DFT results

At the r²SCAN+rVV10 level, AlI3 (P21/c) shows a calculated lowest direct bandgap of 3.60 eV.
According to PET-MAD, harmonic (on a structure that the potential relaxed and DFT didn't), Zr2Te3I (P3m1) has a minimum optical mode frequency at Γ from a machine-learning force field (MLFF, imaginary modes negative) of 17 cm-1, a highest zone-centre mode wavenumber from an ML force field neglecting LO/TO splitting of 228 cm-1, a lowest cell-doubling zone-boundary phonon frequency (MLIP, imaginary modes shown as negative) of -43 cm-1, a MLIP minimum phonon frequency ω_min (negative if imaginary, otherwise 0) of -53 cm-1 and an upper limit of the phonon spectrum predicted by an ML potential of 228 cm-1.